DFT results

| Crystal | Space group | Theory | Result |
|---|---|---|---|
| Rb3GdI6 | R3 | GGA-PBE | cell volume V (hexagonal axes, 30 atoms) 1620 Å³; volume per atom 54.01 Å³ |
| Sn4SbTe3 | R-3m, No. 166 | r2SCAN+rVV10 | conventional cell volume (hexagonal axes) 734.2 Å³; number of formula units Z 3 |